[r2SCAN with HSE06 band edges] TiSi2/CdSe(0001) stack (remark: this method failed a lab check: a barrier's change between two contacts on one III–V crystal; this method failed a lab check: a barrier's change between two nitrides or other such compounds on Si or Ge): electron Schottky barrier = -0.18 eV, hole Schottky barrier = 1.60 eV
[vdW-DF2] AgNaC2 in P4/mmm: lowest ω_opt(Γ) (< 0 if imaginary) = 98.73 1/cm
[r²SCAN] Fe3Ge in I4/mmm: formation energy from the elements = -0.03 eV per atom
[r2SCAN+rVV10] C6H12FeN8O8 in P-1: average QTAIM charge of Fe = 1.43 e, average QTAIM charge of C = 0.93 e, average QTAIM charge of O = -0.89 e, average QTAIM charge of N = -0.69 e, average QTAIM charge of H = 0.47 e